Computed values

Within HSE06, Pb<sub>6</sub>Se<sub>3</sub>S<sub>2</sub> in C2/m is found to have a unit cell volume (22 atoms) of 648.8 Å³.
MoP<sub>2</sub> in C2/m was studied in PET-OMAD-S (machine-learned potential), where its unit cell volume (Z = 4) equals 171.8 Å³ and its volume per atom equals 14.32 Å³.
Within SCAN+rVV10, W<sub>4</sub>S<sub>3</sub>Se<sub>5</sub> in P3m1 is found to have a unit cell volume of 234.9 Å³ and a number of formula units Z of 1.
Within PET-OMat-S (machine-learned potential), body-centered tetragonal In (remark: doubtful) is found to have a unit cell volume (2 atoms) of 55.31 Å³ and a volume per atom of 27.66 Å³.
NiYbSiF in P4/nmm was studied in r²SCAN, where its unit cell volume (Z = 2) equals 119.6 Å³.
Nd<sub>2</sub>O<sub>2</sub>S in P-3m1 was studied in r²SCAN, where its unit cell volume (5 atoms) equals 93.35 Å³.
Within PBEsol, ZnMgSe<sub>2</sub> in P3m1 is found to have a unit cell volume (4 atoms) of 97.02 Å³.
PbSi<sub>5</sub>C<sub>6</sub> in P3m1 was studied in MACE-MPA-0 (machine-learned potential), where its unit cell volume equals 141.5 Å³, its number of formula units Z equals 1 and its volume per atom equals 11.79 Å³.
Within PBE, Ta<sub>5</sub>Si<sub>2</sub>B in Ima2 is found to have a unit cell volume of 482.2 Å³ and a number of atoms in the cell of 32.
RbPuH2Cl8 in P-1 was studied in r2SCAN+rVV10, where its unit cell volume equals 334.3 Å³ and its number of formula units Z equals 1.
AlMn<sub>2</sub>ThGe in I4mm was studied in PBE, where its unit cell volume equals 184.3 Å³ and its number of atoms in the cell equals 10.
Within r²SCAN, OsLiCl<sub>6</sub> in P-1 is found to have a unit cell volume of 182.4 Å³ and a number of atoms in the cell of 8.
Within r2SCAN+rVV10, Ca2PbO4 in Pbam is found to have a unit cell volume of 191.1 Å³, a number of formula units Z of 2 and a volume per atom of 13.65 Å³.
AgScMg<sub>4</sub> in P4/mmm was studied in TM, where its unit cell volume equals 124.4 Å³ and its number of atoms in the cell equals 6.
Lu4Nb3VO16 in C2 was studied in r2SCAN+rVV10, where its unit cell volume (48 atoms) equals 558.7 Å³.
Within r²SCAN, TiGa<sub>2</sub>BaO<sub>6</sub> in R-3m is found to have a unit cell volume (hexagonal axes) of 2784 Å³ and a number of formula units Z of 24.